formula & space group & theory & result \\
\hline
Y5Sc3As8 & R-3m & DFT-PBEsol & cell volume V (hexagonal axes) 1071 Å³; number of atoms in the cell 48 \\
GaVO4 & Cmcm & DFT-r2SCAN & cell volume V (24 atoms) 276.6 Å³ \\
ordered CuI0.25Cl0.75 & P-43m & DFT-PBE & cell volume V 176.2 Å³; number of atoms in the cell 8 \\
ordered Sn0.6Ge0.2Si0.2 & R3m & DFT (LDA) & cell volume V (hexagonal axes, 30 atoms) 833.2 Å³; volume per atom 27.77 Å³ \\
rhombohedral perovskite KNbO3 & - & DFT-PBEsol & cell volume V (hexagonal axes) 192.7 Å³; number of atoms in the cell 15 \\
Y2InSi & Amm2 & DFT-r2SCAN & cell volume V 200.3 Å³; number of atoms in the cell 8 \\
LaTiAs & P4/nmm & DFT-r2SCAN & cell volume V (Z = 2) 138.1 Å³ \\
TiTa2Mo6 & P-31m & DFT-r2SCAN & cell volume V (9 atoms) 145.6 Å³; volume per atom 16.18 Å³ \\
ZrGeO4 & Cmmm & N12 & cell volume V 131.2 Å³; number of atoms in the cell 12; volume per atom 10.94 Å³ \\
Hf3Fe & Pnma & DFT (LDA) & cell volume V 288.0 Å³; number of formula units Z 4; volume per atom 18.00 Å³ \\
Sc6MgZnO2 & Fm-3m & DFT-HSE06 & cell volume V 688.5 Å³; number of formula units Z 4; volume per atom 17.21 Å³ \\
NaBa4Lu2ScH6O6 & P4nc & DFT-r2SCAN & cell volume V 628.0 Å³; number of formula units Z 2; volume per atom 15.70 Å³ \\
BaPbWO6 & P312 & r2SCAN+rVV10 & cell volume V (9 atoms) 146.0 Å³; volume per atom 16.22 Å³ \\
low quartz (SiO2) & - & DFT-PBEsol & cell volume V (9 atoms) 116.2 Å³ \\
ThSi2-type YSi2 & I41/amd & r2SCAN+SOC & cell volume V (Z = 4) 230.2 Å³ \\
MgSnSe2 & P4/mmm & r2SCAN+rVV10 & cell volume V 95.66 Å³; number of atoms in the cell 4 \\
Ru2RhPt & I4/mmm & SevenNet-l3i5 (machine-learned potential) & cell volume V (Z = 2) 115.7 Å³ \\
K2Zn3N2Te & P6/mmm & MACE-MPA-0 (machine-learned potential) & cell volume V (8 atoms) 210.3 Å³ \\
WNbCSi & P3m1 & DFT-PBEsol & cell volume V 51.98 Å³; number of atoms in the cell 4 \\
CsRbPtBi2 & Cmcm & DFT-r2SCAN & cell volume V 792.7 Å³; number of atoms in the cell 20 \\
Ti4AlC2As & P-6m2 & DFT-PBEsol & cell volume V 106.3 Å³; number of formula units Z 1; volume per atom 13.29 Å³ \\
Co6NiTa2Ti2 & P3m1 & MACE-MPA-0 (machine-learned potential) & cell volume V 143.4 Å³; number of atoms in the cell 11 \\
YHf5N4 & C2/m & r2SCANh & cell volume V (20 atoms) 289.8 Å³ \\
LiCo2AlO4 & Cmmm & r2SCAN+U & cell volume V (16 atoms) 144.5 Å³ \\